{"formula": "orthorhombic GaAl2P3", "sg": "Imm2", "xc": "PBEsol", "minimum optical phonon frequency ω_min at the Γ point (imaginary modes negative) [1/cm]": 111.7, "directionally averaged lattice thermal conductivity κL at room temperature [W/m·K]": 38.85, "direction-averaged lattice contribution to the thermal conductivity at room temperature with every element isotopically pure [W/m·K]": 39.70}
{"formula": "zirconium diselenide", "case": "two-dimensional (2D) nanosheet", "xc": "PBEsol", "minimum optical phonon frequency ω_min at the Γ point (imaginary modes negative) [1/cm]": 106.7}
{"formula": "hcp strontium", "experiment": "Sr (Fm-3m): resistivity = 13 μΩ cm; Sr (fcc, Fm-3m): resistivity = 13.5 μΩ cm (300 K)", "xc": "r2SCAN", "minimum optical phonon frequency ω_min at the Γ point (imaginary modes negative) [1/cm]": 40.74, "phonon resistivity ρph perpendicular to c at room temperature [micro-ohm cm]": 12.35, "c-axis resistivity due to electron-phonon scattering at room temperature [micro-ohm cm]": 10.31, "λep": 0.081, "mean free path of electrons at room temperature [nm]": 28.05}
{"formula": "MgZn4Se3Te2", "sg": "R3m", "xc": "SevenNet-l3i5 (machine-learned potential)", "minimum optical phonon frequency ω_min at the Γ point (imaginary modes negative) [1/cm]": 28.93}
{"formula": "6H-silicon carbide", "sg": "P63mc", "experiment": "thermal conductivity = 4.9 W/(cm K) (6H, 298 K), thermal conductivity = 4.9 W/(cm K) (6H, in the basal plane, 298 K), thermal conductivity = 273 W/(m K) (6H, single crystal, along c, 300 K, semi-insulating)", "xc": "PBEsol", "minimum optical phonon frequency ω_min at the Γ point (imaginary modes negative) [1/cm]": 139.7, "directionally averaged lattice thermal conductivity κL at room temperature [W/m·K]": 358.5, "lattice contribution to the thermal conductivity normal to the c axis at room temperature [W/m·K]": 408.3, "c-axis component of the lattice thermal conductivity tensor at room temperature [W/m·K]": 258.8, "direction-averaged lattice contribution to the thermal conductivity at room temperature with every element isotopically pure [W/m·K]": 404.7}
{"formula": "tetragonal GaAl3N4", "sg": "P-4m2", "case": "+2% uniaxial strain parallel to [001]", "xc": "PBEsol", "minimum optical phonon frequency ω_min at the Γ point (imaginary modes negative) [1/cm]": 179.4}
{"formula": "hexagonal zirconium nitride", "sg": "P63/mmc", "xc": "r2SCAN", "minimum optical phonon frequency ω_min at the Γ point (imaginary modes negative) [1/cm]": 187.1}
{"formula": "orthorhombic Al3AsSb2", "sg": "Imm2", "xc": "PBE", "minimum optical phonon frequency ω_min at the Γ point (imaginary modes negative) [1/cm]": 67.24}
{"formula": "glaserite-type K3NaCr2O8", "case": "P = 1.5 GPa", "xc": "PET-OMAD-S (machine-learned potential)", "minimum optical phonon frequency ω_min at the Γ point (imaginary modes negative) [1/cm]": 23.44}
{"formula": "zinc-blende cadmium telluride", "sg": "F-43m", "case": "biaxial ε∥ = +2%, (001) plane", "xc": "PBEsol", "minimum optical phonon frequency ω_min at the Γ point (imaginary modes negative) [1/cm]": 136.1}
{"formula": "HfWC", "sg": "P3m1", "xc": "PET-MAD-S 1.6 (machine-learned potential)", "minimum optical phonon frequency ω_min at the Γ point (imaginary modes negative) [1/cm]": 107.3}
{"formula": "γ-TiAl", "sg": "P4/mmm", "case": "at 8 GPa", "xc": "EAM (force field)", "minimum optical phonon frequency ω_min at the Γ point (imaginary modes negative) [1/cm]": 308.3}
{"formula": "tetragonal TiAl2Ru3", "sg": "P4/mmm", "xc": "PBEsol", "minimum optical phonon frequency ω_min at the Γ point (imaginary modes negative) [1/cm]": 121.4}
{"formula": "TiTaW2", "sg": "P4/mmm", "xc": "PET-OMAD-S (machine-learned potential)", "minimum optical phonon frequency ω_min at the Γ point (imaginary modes negative) [1/cm]": 102.3}
{"formula": "trigonal GaAl2NP2", "sg": "P3m1", "case": "biaxial ε∥ = -0.75%, (0001) plane", "xc": "PBEsol", "minimum optical phonon frequency ω_min at the Γ point (imaginary modes negative) [1/cm]": 79.06}
{"formula": "W2AlN", "sg": "P63/mmc", "xc": "PBEsol", "minimum optical phonon frequency ω_min at the Γ point (imaginary modes negative) [1/cm]": 15.91}